Calculated properties

r2SCAN meta-GGA run on monoclinic Ca4SeS5 (Cm, monoclinic) finished: static dielectric constant = 22.7
r2SCAN meta-GGA run on rhombohedral RbYbO2 (R-3m, rhombohedral) finished: highest phonon frequency = 499 cm-1, highest longitudinal phonon frequency at gamma = 489 cm-1, mean phonon frequency = 239 cm-1, Debye temperature of the mean phonon frequency = 458 K, widest phonon gap = 58 cm-1, zero point energy = 44.4 meV/atom
r2SCAN+rVV10 run on double perovskite Ba2CaTeO6 finished: bulk modulus = 122 GPa
r2SCAN+rVV10 run on Mg3HgPo4 (P-43m) finished: density = 6.26 g/cm³, energy above competing phases = 21 meV/atom, cohesive energy = 2.54 eV/atom
r2SCAN+rVV10 run on monoclinic Ag2HgSiTeS3 (Cm, monoclinic) finished: density = 5.84 g/cm³, energy above competing phases = 68 meV/atom, cohesive energy = 3.27 eV/atom
r2SCAN+U run on cubic Ba4MnSb3O12 (Im-3m, cubic) finished: bulk modulus = 138 GPa
r2SCAN + SOC run on orthorhombic Mg3HgS4 (Pmn21, orthorhombic), free carriers (electrons) finished: Seebeck coefficient at 600 K (doping 1e+18 per cm³) = -432 μV/K, Seebeck coefficient at 600 K (doping 1e+19 per cm³) = -240 μV/K, Seebeck coefficient at 600 K (doping 1e+20 per cm³) = -87 μV/K
r2SCAN+rVV10 run on GaSiTe3 (C2/m) (remark: elastically unstable) finished: elastic constant (C11) = 28.4 GPa, elastic constant (C12) = 7.3 GPa, elastic constant (C13) = 8.7 GPa, elastic constant (C22) = 105 GPa, elastic constant (C23) = 11.3 GPa, elastic constant (C33) = 24.6 GPa
r2SCAN+rVV10 run on amorphous Zn25Sn16.7O58.3 (remark: a learned potential made the glass) finished: Cahill-Pohl minimum thermal conductivity at 300 K = 0.97 W/(m K), Cahill-Pohl minimum thermal conductivity at high temperature = 1.1 W/(m K), longitudinal speed of sound = 5.19 km/s, transverse speed of sound = 2.61 km/s
r2SCAN meta-GGA run on cubic TbB6 (Pm-3m, cubic), (111) surface, top layer 3 B, then Tb finished: outer atoms move out from slab middle (B) = -0.12 Å
HSE06 hybrid DFT run on monoclinic CaMg2I6 (C2/m, monoclinic) finished: calculated band gap = 4.47 eV
r2SCAN meta-GGA run on Ga0.938Fe0.062P (F-43m), random alloy finished: mean sizes of spin moments in atomic spheres (Fe) = 3.35 μB
r2SCAN meta-GGA run on monoclinic CsAc(TeO3)2 (C2/c, monoclinic) finished: energy above hull = 9 meV/atom, cohesive energy = 4.57 eV/atom, density = 5.64 g/cm³, formation energy with spin-orbit coupling = -1.974 eV/atom
DFT (PBEsol) run on tetragonal ZrTiSi (I4/mmm, tetragonal) finished: bulk modulus = 141 GPa
r2SCAN meta-GGA run on hexagonal Ti6GaGe (P-6m2, hexagonal) finished: quadrupole coupling size (Ge) = 9.18 MHz, highest NQR line (Ge) = 1.53 MHz
r2SCAN+rVV10 run on triclinic KAgAuBr6 (P1, triclinic) finished: hole mass (at 6° from [011]) = 1.9 m_e, hole mass (at 11° from [110]) = 4.5 m_e, hole mass (at 10° from [1−11]) = 37 m_e
r2SCAN+U run on monoclinic CaLaAgFeO6 (Pc, monoclinic) finished: Neel temperature = 14 K, mean field temperature = 28 K, Curie Weiss temperature = -41 K, magnon bandwidth = 4.5 meV, fastest magnon speed = 3.5 km/s, slowest magnon speed = 0.72 km/s
r2SCAN meta-GGA run on monoclinic Mg3Co2In7 (C2/c, monoclinic) finished: mean Bader charge (Mg) = 1.51 e, mean Bader charge (Co) = -1.06 e, mean Bader charge (In) = -0.34 e
r2SCAN meta-GGA run on monoclinic Pt4AlSi3 (Pm, monoclinic) finished: states at Fermi level with spin-orbit coupling = 0.20 per eV per atom, cohesive energy with spin-orbit coupling = 5.55 eV/atom
r2SCAN meta-GGA run on triclinic MgCdZnSe3 (P1, triclinic) finished: lowest optical phonon at the zone centre (negative if imaginary) = 43.75 cm⁻¹, mean electronic relative permittivity = 5.571, long-wavelength refractive index (mean over directions) = 2.360
r2SCAN+rVV10 run on amorphous Sb27As18Se55 (remark: a learned potential made the glass; this method failed its lab check; its conductivities tend to be low) finished: Allen-Feldman thermal conductivity (600 K) = 0.163 W/(m K)
r2SCAN meta-GGA run on orthorhombic NdCr2Fe2Al8 (Fmmm, orthorhombic) finished: bulk modulus = 101 GPa
r2SCAN+U run on BaFeF5 (P21/c) finished: mean Bader basin volume (Ba) = 23.6 Å³, mean Bader basin volume (Fe) = 7.3 Å³, mean Bader basin volume (F) = 14.9 Å³
r2SCAN+rVV10 run on tetragonal Ga2TeS2 (I41md, tetragonal), at a temperature of 600 K finished: lattice thermal conductivity = 2.1 W/(m K), isotopically pure lattice thermal conductivity = 2.1 W/(m K), lattice thermal conductivity in 100 nm grains = 1.2 W/(m K), lattice thermal diffusivity = 1.3 mm²/s, isochoric heat capacity = 1.59 MJ/(m³ K), heat capacity weighted anharmonic linewidth percent of frequency = 2.7
r2SCAN meta-GGA run on triclinic K3ZnF6 (P-1, triclinic), under biaxial strain of -3% in the (001) plane finished: volume = 15.9 Å³/atom
PET-OMat-S (machine-learned potential) run on monoclinic Mg3ZnO4 (C2/m, monoclinic), under biaxial strain of +1.6% in the (010) plane finished: volume = 10.0 Å³/atom
r2SCAN meta-GGA run on tetragonal YRuPtSi2 (I-4m2, tetragonal) finished: electrons per atom (filled shells, Si 3p) = 2.8, band centre from the Fermi level (filled shells, Si 3p) = -4.33 eV
r2SCAN with HSE06 band edges run on AgMgAsO4 (I-4), Ag on Mg's site (remark: further charges may be stable) finished: zero phonon line (electron capture at charge 0) = 1.27 eV, relaxation energy (electron capture at charge 0) = 0.91 eV, mean phonon energy (electron capture at charge 0) = 55 meV, classical barrier to nonradiative capture (electron capture at charge 0) = 0.04 eV
r2SCAN+rVV10 run on hexagonal Sr2Ag2SbP (P-6m2, hexagonal), at a temperature of 300 K finished: cubic forces at classical thermal displacements percent of harmonic = 21, four phonon percent of heat carrying phonons scattering = 14, tunnelling percent of conductivity = 5
r2SCAN+rVV10 with HSE06 band edges run on Ia-3 Sc2O3(100) on Fm-3m GeTe(100) finished: valence offset (film less substrate) = -3.88 eV, conduction offset (film less substrate) = 1.53 eV
r2SCAN + SOC run on Ba2Cr3As2O2 (I4/mmm) finished: magnetic anisotropy constant = 0.52 MJ/m³, magnetic anisotropy energy = 0.19 meV per magnetic atom
r2SCAN+rVV10 run on monoclinic CsSn5Cl11 (C2/m, monoclinic) finished: nearest neighbours (Sn–Cl) = 2.60 Å, nearest neighbours (Cs–Cl) = 3.51 Å